Simulation summary

DFT (r2SCAN) predicts that HfN₂ in Pa-3, No. 205 has a calculated min. direct gap of 2.34 eV.
r²SCAN+rVV10 predicts that UHSI in R3m, No. 160 has a calculated min. direct gap of 0.68 eV and a calculated SOC-corrected band gap of 0.35 eV.
hybrid DFT (HSE06) gives NaLaRu₂O₈ in P1, No. 1 a calculated min. direct gap of 2.46 eV.
hybrid DFT (HSE06) gives Tl3Zn2F7 in I4/mmm a calculated min. direct gap of 4.83 eV, a calculated SOC-corrected band gap of 4.63 eV and a calculated E_g^dir (with SOC) of 4.64 eV.